- luzonite Ga0.75Al0.25As (space group P-43m, cubic), native Ga interstitial (Ga_i), in the growth regime where the defect forms most readily: r2SCAN with HSE06 band edges (remark: further charges may be stable) E_f(q = +2, EF = E_VBM) 1.79 eV, E_f(q = +1, EF = E_VBM) 1.82 eV
- Fe3Al2Sn4 (space group Cmcm): r²SCAN shear modulus G 39 GPa, Young's modulus (Y) 102 GPa
- magnesium metaphosphate (MgP2O6) (space group C2/c, monoclinic), vacancy on the O sublattice (V_O), 8f site, fractional coordinates 0.03, 0.38, 0.4: r2SCAN with HSE06 band edges (remark: further charges may be stable) number of unpaired electrons per defect of charge +2 0.00, number of unpaired electrons per defect of charge +1 1, number of unpaired electrons per defect of charge 0 0.00
- Co14AuNi12 (space group I4/mmm, tetragonal): optPBE-vdW density of electronic states g(E) within roughly 0.4 eV on either side of the Fermi level 1.121 states/eV per atom, spin polarisation near the Fermi level -63.96 %, highest spin magnetic moment among all atomic sites 1.677 μB
- β-FeB4O7: HSE12 computed energy gap between occupied and unoccupied states 4.930 eV, highest spin magnetic moment among all atomic sites 3.577 μB
- amorphous Si94Al6 oxynitride with 38% N: r2SCAN+rVV10 (remark: a learned potential made the glass) density ρ 2.596 g/cm^3, Young's modulus (Y) 136.292 GPa, average cation CN 3.982, mean bond length 1.684 Å, formation energy -2.130 eV per atom
- MnGeO4 (space group Cmmm): r2SCAN+U percent change in lattice parameter a per 1% change in volume 0.38, relative change in lattice constant b (%) for a volume expansion of 1% 0.40, relative change in cell parameter c (%) for a relative volume change of 1% 0.22
- Ru2Si3 (space group Pbcn), As on Si's site, site 8d at 0.13 0.4 0.4, in the growth that favours it most: r2SCAN with HSE06 band edges (remark: further charges may be stable) E_f(q = +1, EF = E_VBM) -0.01 eV, E_f(q = 0, EF = E_VBM) 1.08 eV
- W4Zn3 (space group Fmmm): r²SCAN density ρ 14.51 g/cm^3, energy above the lowest-energy combination of other phases 105 meV per atom, energy of cohesion 5.08 eV per atom, density of states at the Fermi level 0.28 per eV per atom
- FeTa2S6 (space group Cm): r2SCAN+rVV10 and r2SCAN elastic constant C11 187 GPa, elastic constant C12 65.3 GPa, elastic constant C13 12.2 GPa, elastic constant C22 187 GPa, elastic constant C23 10.9 GPa, elastic constant C33 44.2 GPa
- SrCuGa3 (space group Cmcm, orthorhombic): r²SCAN CIELAB lightness 80, CIELAB a* 3, CIE 1976 b* coordinate 7, CIE 1976 a,b chroma 7
- TaNb14Sb (space group P4/mmm, tetragonal): r²SCAN average Bader volume of Ta 19.0 Å^3, average Bader volume of Nb 17.8 Å^3, average Bader volume of Sb 24.4 Å^3
- Ag2MnSnS4 (space group I-4, tetragonal): r²SCAN max. atomic moment 4.17 μB, μ_0M_s 0.00 T, magnetic energy difference ΔE = E_other − EFM (lowest-energy other order) -8 meV per magnetic atom
- K3Bi2(AsO4)3 (space group C2/c, monoclinic): r2SCAN shifted to the HSE06 gap + spin-orbit coupling direct-transition absorption onset at α = 1 × 10⁴ cm⁻¹ 4.34 eV, computed energy difference ΔE (absorption onset minus band gap) 0.06 eV, direct-transition absorption onset at α = 10 × 10⁴ cm⁻¹ 4.60 eV, α_direct at λ = 589 nm 0.00 per μm, η_max of an ideal 0.5 μm thick solar cell (direct transitions only) 0.0 %
- TbFe(CN)6·4H2O (space group Cmcm, orthorhombic): r2SCAN+rVV10 elastic constant C11 63.3 GPa, elastic constant C12 25.7 GPa, elastic constant C13 36.6 GPa, elastic constant C22 48.6 GPa, elastic constant C23 31.9 GPa, elastic constant C33 59.2 GPa
- FeGeF7 (space group Pnna, orthorhombic): r2SCAN+U+rVV10 formation enthalpy -2.58 eV per atom
- LaMgCu2Zn2 (space group P-3m1): r²SCAN real part ε1 of the complex permittivity for 633 nm light -7.3, imaginary part of the dielectric function at 633 nm 12
- SrMo2O4(AsO4)2 (space group P21/c, monoclinic): r²SCAN ε(0) 12.5
- SrMgAg2Ga2 (space group P-3m1, trigonal): OFR2 computed energy gap 0.00 eV
- ScAg2Ga (space group P4/mmm, tetragonal): PET-OMAD-S (machine-learned potential) mean atomic volume 18.0 A^3/atom
- Ni6ZnB2 (space group Immm): r²SCAN bare plasma frequency ωpl 2.74 eV, vF,rms 2.41 ×10⁵ m/s, ρ0λ product 17.3 ×10⁻¹⁶ Ω m², lowest plasma frequency ωp 2.43 eV, ωp,max 3.10 eV, resistivity × MFP along the best axis 15.0 ×10⁻¹⁶ Ω m²
- BaFe2(PO4)2 (space group P1): r2SCAN+U single-axis rms displacement u_rms (Ba, 0 K) 0.040 Å, single-axis rms displacement u_rms (Fe, 0 K) 0.043 Å, single-axis rms displacement u_rms (P, 0 K) 0.040 Å, single-axis rms displacement u_rms (O, 0 K) 0.058 Å
- Mg3W2TeO12 (space group P2/c, monoclinic), (010) surface: r²SCAN surface ionization potential 7.04 eV
- tetragonal scheelite bismuth vanadate (space group I41/a, tetragonal), (101) surface, 4.7 Å thick: HLE16 computed Eg^dir 3.070 eV
- LaMg3(111) [Fm-3m] deposited on HfO2(111) [Fm-3m]: r2SCAN+rVV10 shortest interatomic distance across the interface 2.01 Å
- Na2H2Te (space group C2/c): PBEsol+D3(BJ) formation enthalpy -0.55 eV per atom
- Ta2Ru3Zn (space group P4/mmm, tetragonal): r²SCAN imaginary part of the interband dielectric function at 0.5 eV 31, imaginary part of the interband dielectric function at 0.75 eV 23, imaginary part of the interband dielectric function at 1 eV 21, imaginary part of the interband dielectric function at 1.25 eV 21, imaginary part of the interband dielectric function at 1.5 eV 25, imaginary part of the interband dielectric function at 2 eV 31
- ReFe2Al (space group F-43m, cubic): r²SCAN total magnetic moment per atom 1.21 μB/atom
- Ag2ZnF4 (space group Pbam): r²SCAN electronic dielectric constant 3.22, ionic part of the relative permittivity 6.58, refractive index n 1.79, optical birefringence 0.017, electronic zero-frequency reflectivity R(0) 0.081, optical polarizability 9.33 Å³ per formula unit
- Au2InGa2 (space group P63/mmc): r²SCAN computed energy gap 0.00 eV
- Sc3RuGa2AlGe2 (space group Amm2, orthorhombic): r²SCAN elastic constant C44 67.3 GPa, elastic constant C55 88.1 GPa, elastic constant C66 90.1 GPa
- ordered SnTe0.25Se0.5S0.25 (space group P2/m, monoclinic), conduction electrons: r2SCAN + spin-orbit coupling (remark: The undoped crystal's own electrons and holes change the coefficient by 10 μV/K or more up to 10²⁰ per cm³ at 300 K, up to 10²⁰ at 600 K and up to 10²⁰ at 900 K, and the second set's often at heavier doping and lower temperature too. Those values, of which some even have their sign reversed, hang on the overlap, and on giving electrons and holes the same relaxation time. r2SCAN can close a real gap. HSE06 gives these bands no gap) Seebeck coefficient at 300 K and a carrier concentration of 1e+18 cm⁻³ -50 μV K⁻¹, Seebeck coefficient at 300 K and a carrier concentration of 1e+19 cm⁻³ -55 μV K⁻¹, Seebeck coefficient at 300 K and a carrier concentration of 1e+20 cm⁻³ -44 μV K⁻¹, Seebeck coefficient at 300 K and a carrier concentration of 1e+21 cm⁻³ -29 μV K⁻¹